Simulation summary

We ran r²SCAN+rVV10 with HSE06 band edges on the CaSe(100) [Fm-3m]/KTbS2(10-14) [R-3m] heterojunction (remark: 4f levels left out) and found that its E_v(CaSe) - E_v(KTbS2) is 0.656 eV and its E_c(CaSe) - E_c(KTbS2) is 0.362 eV.
When the InOF(100) [Fddd]/GaP(110) [F-43m] heterojunction is calculated with r²SCAN+rVV10 with HSE06 band edges, the E_v(InOF) - E_v(GaP) is -3.02 eV and the E_c(InOF) - E_c(GaP) is -2.09 eV.
When the BiInO3(010) [Pna2_1]/BaBiO3(10-1) [C2/m] heterojunction is calculated with r²SCAN+rVV10 with HSE06 band edges, the E_v(BiInO3) - E_v(BaBiO3) is -0.844 eV and the E_c(BiInO3) - E_c(BaBiO3) is 2.41 eV.
When the BeO(10-10) [P6_3mc]/CsICl2(12-32) [R-3m] heterojunction is calculated with r²SCAN+rVV10 with HSE06 band edges, the E_v(BeO) - E_v(CsICl2) is -1.51 eV and the E_c(BeO) - E_c(CsICl2) is 4.88 eV.
We ran r²SCAN+rVV10 with HSE06 band edges on the RuGa2(001) [Fddd]/InSe(0001) [R3m] heterojunction and found that its E_v(RuGa2) - E_v(InSe) is 1.18 eV and its E_c(RuGa2) - E_c(InSe) is 0.64 eV.
We ran r²SCAN+rVV10 with HSE06 band edges on the Sb2Te3(0001) [R-3m]/GeS(100) [Pnma] heterojunction and found that its E_v(Sb2Te3) - E_v(GeS) is 0.329 eV and its E_c(Sb2Te3) - E_c(GeS) is -1.15 eV.
We ran r²SCAN+rVV10 with HSE06 band edges on Pm-3m Ca3SnO(110) on F-43m BAs(110) and found that its E_v(Ca3SnO) - E_v(BAs) is 1.13 eV and its E_c(Ca3SnO) - E_c(BAs) is -0.379 eV.
We ran r²SCAN+rVV10 on F-43m BeTe(110) on I-42d ZnSnP2(110) (remark: not checked against measurements) and found that its E_v(BeTe) - E_v(ZnSnP2) is 0.14 eV and its E_c(BeTe) - E_c(ZnSnP2) is 0.88 eV.
When I-42d AgAlS2(101) on P63/mmc BN(0001) is calculated with r²SCAN+rVV10 with HSE06 band edges, the E_v(AgAlS2) - E_v(BN) is 0.34 eV and the E_c(AgAlS2) - E_c(BN) is -1.99 eV.
We ran r²SCAN+rVV10 with HSE06 band edges on the CdS(0001)A [P6_3mc]/Al2O3(0001) [R-3c] heterojunction and found that its E_v(CdS) - E_v(Al2O3) is 1.34 eV and its E_c(CdS) - E_c(Al2O3) is -4.67 eV.
When P21/c Pb2O3(10-2) on Cmc21 Mg2PN3(100) is calculated with r²SCAN+rVV10 with HSE06 band edges, the E_v(Pb2O3) - E_v(Mg2PN3) is -0.87 eV and the E_c(Pb2O3) - E_c(Mg2PN3) is -4.03 eV.
We ran r²SCAN+rVV10 with HSE06 band edges on the Bi2O2Se(112) [I4/mmm]/Si(111) [Fd-3m] heterojunction, fit 3 and found that its E_v(Bi2O2Se) - E_v(Si) is -1.18 eV and its E_c(Bi2O2Se) - E_c(Si) is -1.35 eV.
We ran r²SCAN+rVV10 with HSE06 band edges on P63cm GdInO3(10-10) on F-43m BP(100) (remark: 4f levels left out) and found that its E_v(GdInO3) - E_v(BP) is -2.61 eV and its E_c(GdInO3) - E_c(BP) is -1.02 eV.
When the SnS2(0001) [P-3m1]/InSe(0001) [P6_3/mmc] heterojunction, fit 2 is calculated with r²SCAN+rVV10 with HSE06 band edges, the E_v(SnS2) - E_v(InSe) is -1.52 eV and the E_c(SnS2) - E_c(InSe) is -0.363 eV.
We ran r²SCAN+rVV10 with HSE06 band edges on the InGaZnO4(11-20) [R3m]/GeSe(100) [Pnma] heterojunction and found that its E_v(InGaZnO4) - E_v(GeSe) is -2.38 eV and its E_c(InGaZnO4) - E_c(GeSe) is -0.73 eV.
When the Ca3VN3(001) [Cmcm]/MnO2(101) [P4_2/mnm] heterojunction is calculated with r²SCAN+rVV10 with HSE06 band edges, the E_v(Ca3VN3) - E_v(MnO2) is 0.79 eV and the E_c(Ca3VN3) - E_c(MnO2) is 0.93 eV.
We ran r²SCAN+rVV10 with HSE06 band edges on the BaGeF6(01-12) [R-3m]/MgWO4(110) [P2/c] heterojunction and found that its E_v(BaGeF6) - E_v(MgWO4) is -2.05 eV and its E_c(BaGeF6) - E_c(MgWO4) is 1.70 eV.
We ran r²SCAN+rVV10 with HSE06 band edges on the MoO3(100) [Pnma]/CuAlTe2(001) [I-42d] heterojunction and found that its E_v(MoO3) - E_v(CuAlTe2) is -2.14 eV and its E_c(MoO3) - E_c(CuAlTe2) is -1.05 eV.
We ran r²SCAN+rVV10 with HSE06 band edges on P63/mmc MoSe2(0001) on P-421m AgYTe2(100) and found that its E_v(MoSe2) - E_v(AgYTe2) is 0.662 eV and its E_c(MoSe2) - E_c(AgYTe2) is 0.626 eV.
We ran r²SCAN+rVV10 with HSE06 band edges on the LuNiSb(100) [F-43m]/Ge(100) [Fd-3m] heterojunction and found that its E_v(LuNiSb) - E_v(Ge) is -0.0606 eV and its E_c(LuNiSb) - E_c(Ge) is -0.388 eV.
We ran r²SCAN+rVV10 with HSE06 band edges on the Na2Te(111) [Fm-3m]/YOF(0001) [R-3m] heterojunction and found that its E_v(Na2Te) - E_v(YOF) is 3.29 eV and its E_c(Na2Te) - E_c(YOF) is -0.651 eV.
When the InGaO3(10-12) [P6_3/mmc]/GaN(110) [F-43m] heterojunction is calculated with r²SCAN+rVV10 with HSE06 band edges, the E_v(InGaO3) - E_v(GaN) is -1.39 eV and the E_c(InGaO3) - E_c(GaN) is -1.10 eV.
When the SrO(100) [Fm-3m]/CdCN2(01-12) [R-3m] heterojunction, fit 2 is calculated with r²SCAN+rVV10 with HSE06 band edges, the E_v(SrO) - E_v(CdCN2) is -0.210 eV and the E_c(SrO) - E_c(CdCN2) is 0.968 eV.
We ran r²SCAN+rVV10 with HSE06 band edges on the RbH(100) [Fm-3m]/WSe2(0001) [P6_3/mmc] heterojunction and found that its E_v(RbH) - E_v(WSe2) is 0.520 eV and its E_c(RbH) - E_c(WSe2) is 3.01 eV.